{"compound": "In0.25Al0.6875Ga0.0625As/Al0.0625Ga0.9375As0.625P0.375 heterostructure, strained to GaAs (001)", "method": "HSE06+SOC", "conduction band offset Ec(Al0.0625Ga0.9375As0.625P0.375) − Ec(In0.25Al0.6875Ga0.0625As) [eV]": 0.0218, "valence band offset Ev(In0.25Al0.6875Ga0.0625As) − Ev(Al0.0625Ga0.9375As0.625P0.375) [eV]": -0.145, "calculated energy gap of In0.25Al0.6875Ga0.0625As [eV]": 1.79, "calculated energy gap of Al0.0625Ga0.9375As0.625P0.375 [eV]": 1.67}
{"compound": "VMgAgO4(110) surface", "space_group": "Pnma", "system": "outermost layer O, subsurface O", "method": "r2SCAN", "γ_surf [J m⁻²]": 0.74}